Q: What does r2SCAN meta-GGA give for SrRhGa₃ [P6₃/mmc]?
A: The absorptive part of the interband relative permittivity at 0.5 eV is 54, the absorptive part of the interband relative permittivity at 0.75 eV is 41, the absorptive part of the interband relative permittivity at 1 eV is 26, the absorptive part of the interband relative permittivity at 1.25 eV is 20, the absorptive part of the interband relative permittivity at 1.5 eV is 18 and the absorptive part of the interband relative permittivity at 2 eV is 14.

Q: What does r2SCAN+rVV10 give for K₂ReBr₂Cl₄ [C2/m]?
A: The V_zz(Cl) is 13.8 ×10²¹ V/m², the chlorine electric field gradient (EFG) asymmetry parameter is 0.01, the modulus of the chlorine nuclear quadrupole coupling e²Qq/h is 27.3 MHz and the frequency of the uppermost Cl NQR line is 13.7 MHz.